Simulation summary

* Ca2Cu5Zn5 (space group Pmmm): DFT (r2SCAN) electronic DOS at the Fermi energy 0.36 per eV per atom
* ordered BaAg2Sb1.5As0.5 (space group P-4m2): r²SCAN+rVV10 electronic DOS at the Fermi energy 0.37 per eV per atom
* Ni2Pt (space group Pnma): DFT (r2SCAN) electronic DOS at the Fermi energy 0.69 per eV per atom
* Zr3Zn5 (space group Amm2): DFT (r2SCAN) electronic DOS at the Fermi energy 0.49 per eV per atom
* La2Cu3GaGe4 (space group P-4m2): DFT (r2SCAN) electronic DOS at the Fermi energy 0.20 per eV per atom
* Ca2PdGa3 (space group P63/mmc): DFT (r2SCAN) electronic DOS at the Fermi energy 0.39 per eV per atom
* ScZrZn (space group Cmcm): DFT (r2SCAN) electronic DOS at the Fermi energy 0.70 per eV per atom
* La2Pt3ZnP4 (space group P-4m2): DFT (r2SCAN) electronic DOS at the Fermi energy 0.21 per eV per atom
* Ca2Pt3AuSn4 (space group P-4m2): DFT (r2SCAN) electronic DOS at the Fermi energy 0.38 per eV per atom
* CaNi2RhB (space group P4/mmm): DFT (r2SCAN) electronic DOS at the Fermi energy 0.10 per eV per atom
* ScFe2BP (space group I4mm): DFT (r2SCAN) electronic DOS at the Fermi energy 0.41 per eV per atom
* YAgAl2 (space group Cmcm): DFT (r2SCAN) electronic DOS at the Fermi energy 0.39 per eV per atom
* Y4GeAs3 (space group Pm-3m): DFT (r2SCAN) electronic DOS at the Fermi energy 0.27 per eV per atom
* Ca2AgZn2P3 (space group P63/mmc): DFT (r2SCAN) electronic DOS at the Fermi energy 0.027 per eV per atom
* MnNiPd3 (space group Cmcm): DFT (r2SCAN) electronic DOS at the Fermi energy 0.58 per eV per atom
* BaMgAgAs2 (space group I-4m2): DFT (r2SCAN) electronic DOS at the Fermi energy 0.45 per eV per atom
* YIrGa (space group Pnma): DFT (r2SCAN) electronic DOS at the Fermi energy 0.67 per eV per atom
* Sc6Pt2In (space group Immm): DFT (r2SCAN) electronic DOS at the Fermi energy 0.81 per eV per atom
* Mg3Ag4Ga (space group R-3m): DFT (r2SCAN) electronic DOS at the Fermi energy 0.24 per eV per atom
* TiPtAu (space group P4/nmm): DFT (r2SCAN) electronic DOS at the Fermi energy 0.41 per eV per atom
* LaPt2GeSi (space group P4/nmm): DFT (r2SCAN) electronic DOS at the Fermi energy 0.51 per eV per atom
* Co2VTe6 (space group C2/m): r²SCAN+rVV10 electronic DOS at the Fermi energy 0.37 per eV per atom
* UZr4N5 (space group I4/m): DFT (r2SCAN) electronic DOS at the Fermi energy 0.39 per eV per atom
* Ti3Ir2Pd (space group P4/mmm): DFT (r2SCAN) electronic DOS at the Fermi energy 0.77 per eV per atom